DFT results

Calculations on O3 Pd1 Rb4 (Imma, orthorhombic) with r2SCAN yield a total magnetic moment of 0.00 μB per formula unit.
Calculations on Br1 Cd1 I1 (R3m, rhombohedral) with r²SCAN+D4 yield a total magnetic moment of 0.00 μB per formula unit.
Calculations on Ag3Sb (Cmcm) with r2SCAN yield a total magnetic moment of 0.00 μB per formula unit.
Calculations on O3 Ti2 (Immm, orthorhombic) with r²SCAN+U yield a total magnetic moment of 0.00 μB per formula unit.
Calculations on Gd3SbO3 (C2/m) with HSE06 (remark: not the ground state) yield a total magnetic moment of 21.0 μB per formula unit.
Calculations on NdSiBO5 (P31) with r2SCAN (remark: 4f moments left out) yield a total magnetic moment of 0.00 μB per formula unit.
Calculations on Cu1 F5 Fe1 (P-1, triclinic) with r2SCAN yield a total magnetic moment of 0.00 μB per formula unit.
Calculations on As2TeS2 (P21/c) with r²SCAN+rVV10 yield a total magnetic moment of 0.00 μB per formula unit.
With r²SCAN+rVV10, we obtain for Ca1 F2 I2 Sr1 (P4mm, tetragonal) a total magnetic moment of 0.00 μB per formula unit.
With PBEsol, we obtain for Ni8 V1 (I4/mmm, tetragonal) a total magnetic moment of 1.32 μB per formula unit.
With r2SCAN, we obtain for LaPt4B (P6/mmm) a total magnetic moment of 0.00 μB per formula unit.
Calculations on Cd1 In2 Ni3 (P6/mmm, hexagonal) with r²SCAN+rVV10 yield a total magnetic moment of 0.00 μB per formula unit.
With r2SCAN, we obtain for P2 Pd1 (Cmmm, orthorhombic) a total magnetic moment of 0.00 μB per formula unit.
Calculations on Mg1 Mo2 O7 (C2, monoclinic) with r2SCAN yield a total magnetic moment of 0.00 μB per formula unit.
With PBEsol, we obtain for Fe1 Mn2 Ni5 (Pmmm, orthorhombic) (remark: another spin order may be lower) a total magnetic moment of 10.20 μB per formula unit.
Calculations on Ti2O2(BO3) (Cmcm) with r2SCAN (remark: the magnetic order is undecided) yield a total magnetic moment of 1.00 μB per formula unit.